DFT results

At the hybrid DFT (HSE06) level, a vacant Zr site next to an interstitial H atom in baddeleyite (ZrO2) (remark: the host may rearrange around v_Zr–H_i(0); the host may rearrange around v_Zr(0); v_Zr can rearrange into a lower defect) shows a binding energy for neutral defects (energy released on pairing) of 4.61 eV.
According to DFT (r2SCAN), a N dopant on an O site next to a vacant Ga site in InGaZnO4 (P2/m) (alloy in an ordered configuration) (remark: v_Ga can rearrange into a lower defect) has a binding energy for N_{O}× + Va_{Ga}′′′ -> (N_{O}–Va_{Ga})′′′ (energy released on pairing) of -0.23 eV.
According to hybrid DFT (HSE06), a Te dopant on an As site next to a Te dopant on an As site in zinc-blende AlAs (F-43m) (remark: the host may rearrange around Te_As–Te_As(0)) has a binding energy for Te_{As}• + Te_{As}• + 2 e⁻ -> (Te_{As}–Te_{As})× (energy released on pairing) of -0.01 eV.
At the hybrid DFT (HSE06) level, a W dopant on a Hf site next to a vacant Hf site in HfZrO4 (Pc) (alloy in an ordered configuration) (remark: W_Hf–v_Hf can rearrange into a lower defect; v_Hf can rearrange into a lower defect; a level of W_Hf–v_Hf may be missing) shows a binding energy for W_{Hf}•• + Va_{Hf}′′′′ -> (W_{Hf}–Va_{Hf})′′ (energy released on pairing) of 1.69 eV and a binding energy for W_{Hf}• + Va_{Hf}′′′′ -> (W_{Hf}–Va_{Hf})′′′ (energy released on pairing) of 0.87 eV.
According to hybrid DFT (HSE06), a copper–oxygen divacancy in cuprite (Cu2O) (remark: the host may rearrange around v_Cu(0)) has a binding energy for Va_{Cu}× + Va_{O}× -> (Va_{Cu}–Va_{O})× (energy released on pairing) of -0.08 eV.
At the hybrid DFT (HSE06) level, an O dopant on an As site next to a Zn dopant on a Ga site in zinc-blende GaAs (remark: the host may rearrange around O_As(-1)) shows a binding energy for n-type limit, E_F = E_c (energy released on pairing) of 0.03 eV.
At the hybrid DFT (HSE06) level, a La dopant on a Hf site next to a Ta dopant on a Hf site in ferroelectric orthorhombic HfO2 (remark: some electrons of La_Hf–Ta_Hf(-4) may be the host's own; La_Hf–Ta_Hf(-4) may not be converged; some electrons of Ta_Hf(-3) may be the host's own) shows a binding energy for La_{Hf}′ + Ta_{Hf}′′′ -> (La_{Hf}–Ta_{Hf})′′′′ (energy released on pairing) of 0.00 eV.
At the PBE0 level, a Na dopant on a Ca site next to an Y dopant on a Ca site in fluorite CaF2 (remark: the host may rearrange around Na_Ca–Y_Ca(-2); the host may rearrange around Y_Ca(-1)) shows a binding energy for Na_{Ca}′ + Y_{Ca}′ -> (Na_{Ca}–Y_{Ca})′′ (energy released on pairing) of -0.30 eV.
At the DFT (r2SCAN) level, a C dopant on a N site next to a vacant N site in Si2N2O (Cmc21) (remark: C_N–v_N(0) can rearrange into a lower defect; C_N–v_N can rearrange into a lower defect; v_N can rearrange into a lower defect) shows a binding energy for C_{N}′ + Va_{N}• -> (C_{N}–Va_{N})× (energy released on pairing) of 1.32 eV.
At the hybrid DFT (HSE06) level, an Al dopant on a Si site next to a Mg dopant on a Si site in beta-Si3N4 shows a binding energy for Al_{Si}× + Mg_{Si}× -> (Al_{Si}–Mg_{Si})× (energy released on pairing) of 0.47 eV, a binding energy for Al_{Si}× + Mg_{Si}′ -> (Al_{Si}–Mg_{Si})′ (energy released on pairing) of 0.48 eV, a binding energy for Al_{Si}′ + Mg_{Si}′ -> (Al_{Si}–Mg_{Si})′′ (energy released on pairing) of -0.30 eV and a binding energy for Al_{Si}′ + Mg_{Si}′′ -> (Al_{Si}–Mg_{Si})′′′ (energy released on pairing) of -1.45 eV.
At the DFT (r2SCAN) level, As on Si's site next to interstitial Ni in diamond cubic Si (Fd-3m) shows a binding energy for As_{Si}• + Ni_{i}× -> (As_{Si}–Ni_{i})• (energy released on pairing) of -0.15 eV.
According to hybrid DFT (HSE06), a Hf dopant on a La site next to a N dopant on an O site in hexagonal La2O3 (remark: the host may rearrange around Hf_La–N_O(+6); Hf_La–N_O(+6) may not be converged; the host may rearrange around N_O(+5); N_O(+5) may not be converged) has a binding energy for Hf_{La}• + N_{O}••••• -> (Hf_{La}–N_{O})•••••• (energy released on pairing) of 0.49 eV.